Computed values

crystal & symmetry & method & remark & result & experiment \\
\hline
Nb$_{2}$ZrCa$_{3}$N$_{6}$ & C2/m & DFT-r2SCAN & - & interband ε$_{2}$ at 0.5 eV 6.2; interband ε$_{2}$ at 0.75 eV 2.3; interband ε$_{2}$ at 1 eV 1.4; interband ε$_{2}$ at 1.25 eV 1.3; interband ε$_{2}$ at 1.5 eV 1.3; interband ε$_{2}$ at 2 eV 0.77 & - \\
Ga$_{2}$CuAsSe$_{2}$ & I$\bar{4}$m2 & HSE06 + spin-orbit coupling & - & n$_{i}$ at 600 K 3.5e+15 per cm³; n$_{i}$ at 900 K 1.1e+17 per cm³ & - \\
Rb2InGaS4 & P2/m & DFT-r2SCAN & doubtful & reciprocal of the direction-averaged inverse hole effective mass 0.872 m₀ & - \\
GaLaSe$_{2}$ & Cm & r2SCAN+rVV10 & - & mean force-constant self-term for La 120 N/m; mean force-constant self-term for Ga 87 N/m; mean force-constant self-term for Se 93 N/m & - \\
Ru$_{2}$LaSrGe$_{2}$ & P4mm & DFT-PBEsol & - & lowest optical phonon frequency at Γ (imaginary shown as negative) 98.95 cm⁻¹; ab-plane electron-phonon resistivity at 300 K 83.15 μΩ·cm; c-axis resistivity due to electron-phonon scattering at 300 K 51.25 μΩ·cm; electron-phonon coupling strength λ 0.396; electron mean free path at 300 K 3.108 nm & - \\
Na2(IO3)(OH) & Pmn21 & r2SCAN + spin-orbit coupling & - & r2SCAN E$_{g}$ w/ SOC 3.92 eV & - \\
UTl$_{2}$KI$_{6}$ & R3 & r2SCAN+U & - & minimum U–I interatomic distance 3.15 Å; minimum K–I interatomic distance 3.47 Å; minimum Tl–I interatomic distance 3.49 Å & - \\
zinc-blende CdTe & F-43m & DFT-PBEsol & - & average electron effective mass 0.05 m₀ & electron mass = 0.11 m_e (zincblende, 300 K) \\